1. C₂₄H₃₀F₈N₂O₆ in P1̄, no. 2: r2SCAN+rVV10 electron effective mass along a direction 24° from [011] 3.1 m₀, effective mass mn* for electrons 10° away from the a axis 4.0 m₀, electron effective mass along a direction 10° from [011̄] 21 m₀
2. Ag₂MnSiSe₄ in I4̄2m, no. 121: r2SCAN+rVV10 electron effective mass in the ab plane 0.24 m₀, electron effective mass along c 0.29 m₀
3. K₂LaSmS₄ in P2/m, no. 10: r2SCAN+rVV10 effective mass mn* for electrons 13° away from the a axis 0.58 m₀, electron effective mass along b 0.64 m₀, electron effective mass at 13° from the normal to the ab plane 0.79 m₀
4. BaMgGeS4 in Fdd2: r2SCAN+rVV10 electron effective mass along b 0.77 m₀, electron effective mass me* along the a direction 1.2 m₀, electron effective mass along c 2.4 m₀
5. KLa₅V₂O₁₃ in C2/m, no. 12: r2SCAN meta-GGA electron effective mass along b 3.4 m₀, electron effective mass me* along the a direction 16 m₀
6. BaMgBe₂Cl₈ in R3̄, no. 148: r2SCAN meta-GGA electron effective mass in the ab plane 0.73 m₀, electron effective mass along c 0.80 m₀
7. RbKPb₂Sb₂ in P3m1, no. 156: r2SCAN+rVV10 electron effective mass in the ab plane 0.22 m₀, electron effective mass along c 0.53 m₀
8. RbKNiH6 in P3m1: r2SCAN+rVV10 electron effective mass in the ab plane 0.79 m₀, electron effective mass along c 5.1 m₀
9. BaNiPaS₃ in Cmcm, no. 63: r2SCAN meta-GGA electron effective mass me* along the a direction 0.91 m₀, electron effective mass along c 2.2 m₀, electron effective mass along b 2.6 m₀
10. Lu₅Ru₂O₁₂ in C2/m, no. 12: r2SCAN meta-GGA effective mass mn* for electrons 2° away from the a axis 5.3 m₀, electron effective mass along b 19 m₀, electron effective mass at 2° from the normal to the ab plane 28 m₀
11. CsRb₂Ca₂Cl₇ in I4/mmm, no. 139: r2SCAN+rVV10 electron effective mass in the ab plane 0.46 m₀, electron effective mass along c 0.55 m₀
12. RbAgAl₂Cl₈ in P3̄, no. 147: r2SCAN+rVV10 electron effective mass in the ab plane 0.49 m₀, electron effective mass along c 0.47 m₀